tetragonal intermetallic SrPd2Zn4 (P42/mnm, No. 136) by r²SCAN => cell volume 246.4 Å³, number of formula units Z 2, volume per atom 17.60 Å³
In3CrF6 (P4/mnc) by r2SCAN+U => cell volume 348.2 Å³, number of formula units Z 2, volume per atom 17.41 Å³
3C-SiC (F-43m) by LDA => cell volume 81.06 Å³, number of formula units Z 4, volume per atom 10.13 Å³
C14H13N3O2 (P-1) by r2SCAN+rVV10 => cell volume 604.8 Å³, number of formula units Z 2
α-NiS by PBE => cell volume 53.52 Å³, number of atoms in the cell 4
tetragonal AgCuHgSiTe4 (I-4, No. 82) by r²SCAN => cell volume 474.7 Å³, number of formula units Z 2
rhombohedral LiGeNO (R3m, No. 160) by LDA => cell volume (hexagonal axes) 126.5 Å³, number of atoms in the cell 12
monoclinic CeTe2Br2 (C2/m, No. 12) by r2SCAN+rVV10 => cell volume (Z = 4) 700.6 Å³
tetragonal magnesium cadmium selenide (Mg2Cd3Se5) (I-4m2, No. 119) by r2SCAN+rVV10 => cell volume 548.2 Å³, number of formula units Z 2, volume per atom 27.41 Å³
Bi2FeO6 (P321) by r2SCAN+rVV10 => cell volume 344.8 Å³, number of formula units Z 3, volume per atom 12.77 Å³
rhombohedral Hf4BN3 (R-3m, No. 166) by r2SCAN+rVV10 => cell volume (hexagonal axes) 290.6 Å³, number of atoms in the cell 24
Ni5MgAs (P4/mmm) by SevenNet-0 (machine-learned potential) => cell volume (7 atoms) 88.20 Å³